Simulation summary

D022 VPt₃(001) (space group I4/mmm, no. 139), top layer a half layer of Pt, then VPt by r2SCAN meta-GGA -> tensile surface stress averaged over directions 3.0 N/m
rhombohedral Zr₃Pt₄(112̄0) (space group R3̄, no. 148), top layer a half layer of Pt, then Zr by r2SCAN meta-GGA -> tensile surface stress averaged over directions 1.6 N/m
tetragonal SrMgZnGe₂(001) (space group I4̄m2, no. 119), top layer a half layer of Sr, then Ge by r2SCAN meta-GGA -> tensile surface stress averaged over directions 1.8 N/m
orthorhombic K₂TiF₅(101) (space group Pnma, no. 62), top layer 2 K, then KF₂ by r2SCAN+U -> tensile surface stress averaged over directions 0.1 N/m
Ag2AlBO4 (space group I-4), (100) surface, ending in O over O by r2SCAN meta-GGA -> tensile surface stress averaged over directions 1.9 N/m
monoclinic GeVTe₆(201̄) (space group C2/m, no. 12), top layer Te, then Te and Te by r2SCAN+rVV10 -> tensile surface stress averaged over directions 0.1 N/m
orthorhombic BaNiSi₂(010) (space group Pmmn, no. 59), top layer Si, then BaNi by r2SCAN meta-GGA -> tensile surface stress averaged over directions 0.6 N/m
cubic Ti₆PdSb(111) (space group Pm3̄, no. 200), top layer a half layer of Sb, then 3 Ti by r2SCAN meta-GGA -> tensile surface stress averaged over directions 1.4 N/m
tetragonal BaAu₂O₄(110) (space group I4₁/a, no. 88), top layer a half layer of Au, then O by r2SCAN meta-GGA -> tensile surface stress averaged over directions 0.9 N/m
antifluorite diberyllium carbide(111), top layer Be, then C by r2SCAN meta-GGA -> tensile surface stress averaged over directions 3.2 N/m
trigonal Bi₂In₂Te₅(101̄0) (space group P3̄m1, no. 164), top layer Te (out of BiTe₂), then BiTe (out of BiTe₂) and In₂Te by r2SCAN+rVV10 -> tensile surface stress averaged over directions 0.4 N/m
monoclinic Sc₈CoCu₂(100) (space group C2/m, no. 12), top layer Sc, then Cu by r2SCAN meta-GGA -> tensile surface stress averaged over directions -0.5 N/m